r²SCAN+SOC predicts that Ca substituting for La (next to 4 La and 12 Pt) in La3YPt8 [Cm] (1 in 9) (remark: doubtful: the average over energy may be far from the value at the Fermi level itself, and can even change the other way) has a density of states within about 0.4 eV of the Fermi level of 0.494 states/eV per atom.
r²SCAN+rVV10 gives Ru substituting for Ta in TaS2 [R-3m] (1 in 8) a density of states within about 0.4 eV of the Fermi level of 0.349 states/eV per atom.